First-principles data

At the DFT-r2SCAN level, orthorhombic AlGaSr3 in Pmmn shows a shortest Ga–Al distance of 2.52 Å, a shortest Sr–Ga distance of 3.30 Å and a shortest Sr–Al distance of 3.38 Å.
At the r2SCAN with HSE06 band edges level, the La_Ba defect in trigonal Mg5BaAs4 in P-3m1 shows an E(0/1+) - E_VBM of 1.37 eV and an E_CBM - E(0/1+) of 0.02 eV.
According to rev-vdW-DF2, InTi2C MAX phase has a formation energy per atom of -0.7 eV/atom.
According to r2SCAN+rVV10, orthorhombic CeK3P2 in Ibam has a conduction-band density-of-states effective mass of 0.69 m_e, a Nc at room temperature of 1.5e+19 cm^-3, an energy distance to the next-lowest conduction band with the same spin orientation of 0.10 eV, a hole DOS mass mdh of 24 m_e, an effective density of states at the valence band edge at room temperature of 2.9e+21 cm^-3 and a splitting between the top valence band and the next same-spin band of 0.73 eV.
At the DFT-r2SCAN level, tetragonal Ir3RhCa2Sb4 in P-4m2 shows an average Bader volume of Ca of 14.3 Å³, an average Bader volume of Rh of 21.2 Å³, an average Bader volume of Ir of 25.7 Å³ and an average Bader volume of Sb of 21.8 Å³.
At the HSE06+BSE level, tetragonal ScCs3F6 in I4/m shows a ground-state direct-exciton binding energy of 2.545 eV, an excitation energy of the lowest-lying bright excitonic state of 6.367 eV and a BSE refractive index at 589 nm of 1.571.
At the DFT-r2SCAN level, tetragonal Zn9Rh2Sr in I41/amd shows a hyperbolic spectral bandwidth Δ(ħω) of 0.00 eV and an interband ε2 averaged over 800–2500 nm of 53.
At the DFT-PBEsol level, the C_N defect (5-fold site) in orthorhombic NbCa2N3 in Cmc21 (x_C = 16.7%) shows a M_tot per cell of 1 Bohr magnetons and a maximum spin magnetic moment on a single atom of 0.429 Bohr magnetons.